We ran r²SCAN on the (01-11) surface of Ho2TeS2 in P-3m1 and found that its surface energy is 0.49 J/m2.
When CuAgAl₂ in #63 is calculated with r²SCAN, the plasma frequency is 5.40 eV, the rms Fermi velocity is 7.51 ×10⁵ m/s, the resistivity times mean free path is 14.8 ×10⁻¹⁶ Ω m², the lowest plasma frequency is 4.97 eV, the highest plasma frequency is 5.89 eV and the resistivity times mean free path along best axis is 12.5 ×10⁻¹⁶ Ω m².
We ran r²SCAN on BaCu(PO₄)F in #19 and found that its field gradient Vzz (Ba) is -6.91 ×10²¹ V/m², its field gradient's asymmetry (Ba) is 0.58, its quadrupole coupling size (Ba) is 39.4 MHz, its highest NQR line (Ba) is 20.8 MHz, its field gradient Vzz (Cu) is -18.0 ×10²¹ V/m² and its field gradient's asymmetry (Cu) is 0.11.
We ran r²SCAN on HfRhGa₂ in #63 and found that its width of hyperbolic range is 0.00 eV and its mean interband ε2 from 800 to 2500 nm is 25.
We ran r2SCAN+rVV10 on AgMnIn₂Se₄ in #42 and found that its magnetisation is 0.26 T and its spin polarisation at Fermi level is -7 %.
When ScFeNiGe₂ in #119 is calculated with r²SCAN, the states at the Fermi level per eV per atom of its element (Sc 3d) is 0.69, the states at the Fermi level per eV per atom of its element (Fe 3d) is 0.95, the states at the Fermi level per eV per atom of its element (Ni 3d) is 0.33, the states at the Fermi level per eV per atom of its element (Ge 4s) is 0.010 and the states at the Fermi level per eV per atom of its element (Ge 4p) is 0.14.
When UIr₂Ge₂ in #139 (+3% (001) biaxial strain) is calculated with HSEsol (remark: not the ground state), the net moment is 0.43 μB/atom.
We ran r2SCAN+rVV10 on Au(111) on Ca-ended CaTiO3(010) (orthorhombic perovskite structure) (remark: this method failed a lab check: a work of adhesion's change between two substrates) and found that its work of separation is 0.820 J/m², its work of adhesion (at most twice the metal's surface energy) is 0.815 J/m² and its contact angle is 110 degrees.
We ran r2SCAN shifted to the HSE06 gap on BiCuZrS₄ in #74 and found that its refractive index at long wavelengths is 3.25, its electronic permittivity is 10.6, its refractive index at 589 nm is 3.92, its birefringence at long wavelengths is 0.056, its birefringence at 589 nm is 0.838 and its onset of direct absorption at 1 per μm is 1.33 eV.
We ran HSE06+SOC on electrons in MgTa2O6 in P321 and found that its highest power factor over relaxation time (300 K) is 9.2 ×10¹⁰ W/(m K² s), its highest power factor over relaxation time (600 K) is 17 ×10¹⁰ W/(m K² s) and its highest power factor over relaxation time (900 K) is 22 ×10¹⁰ W/(m K² s).
When Ti₈Sn₂Bi in #12 is calculated with r²SCAN, the electrons per atom (filled shells, Bi 6s) is 1.6, the band centre from the Fermi level (filled shells, Bi 6s) is -12.16 eV, the electrons per atom (filled shells, Bi 6p) is 3.7 and the band centre from the Fermi level (filled shells, Bi 6p) is -3.96 eV.
We ran r2SCAN+rVV10 shifted to the HSE06 gap on PdPS in Pbcn and found that its refractive index at 589 nm (along a) is 3.46, its refractive index at 589 nm (along b) is 4.34 and its refractive index at 589 nm (along c) is 4.28.